| Crystal | Space group | Method | Result |
|---|---|---|---|
| AuLuS2 | P6_3/mmc | DFT-r2SCAN | cell volume (Z = 2) 200.6 Å³ |
| Mg4SSe2Te | Fmm2 | DFT (LDA) | unit cell volume 847.9 Å³; number of formula units Z 4 |
| SrHfO3 | Cmcm | DFT-PBEsol | unit cell volume (Z = 8) 537.8 Å³ |
| Ag2CuLiCl4 | Pmm2 | DFT-r2SCAN | unit cell volume (Z = 1) 184.6 Å³; volume per atom 23.07 Å³ |
| BiInYb | P4/nmm | DFT-r2SCAN | conventional cell volume 174.7 Å³; number of atoms in the cell 6; volume per atom 29.11 Å³ |
| ZnCuNiLu | R3m | DFT (LDA) | volume of the unit cell (hexagonal axes) 181.1 Å³; number of atoms in the cell 12 |
| CoNiBi4O8 | P-4 | r2SCAN+U | cell volume 442.1 Å³; number of atoms in the cell 28; volume per atom 15.79 Å³ |
| Ru2ClF5 | C2 | r2SCAN+rVV10 | cell volume V (16 atoms) 214.1 Å³ |
| NiZnTe | P4/nmm | MACE-MPA-0 (machine-learned potential) | unit cell volume (Z = 2) 110.0 Å³; volume per atom 18.33 Å³ |
| AlSb | P6_3/mmc | PBE+D4 | unit cell volume 91.74 Å³; number of atoms in the cell 4 |
| S | R-3m | DFT (LDA) | cell volume V (hexagonal axes, 6 atoms) 114.4 Å³ |
| In4As3P | P-43m | DFT (LDA) | unit cell volume (8 atoms) 215.4 Å³; volume per atom 26.93 Å³ |
| Sr2GeO4 | Fddd | rigid-ion Morse (force field) | conventional cell volume (56 atoms) 932.0 Å³ |
| CuAgNa2Te2 | P-6m2 | DFT-r2SCAN | unit-cell volume 151.3 Å³; number of formula units Z 1 |
| CsPH2Cl8 | P-1 | r2SCAN+rVV10 | cell volume V 288.4 Å³; number of formula units Z 1 |
| InZnLaMg | F-43m | DFT-HSE06 | cell volume (16 atoms) 392.5 Å³; volume per atom 24.53 Å³ |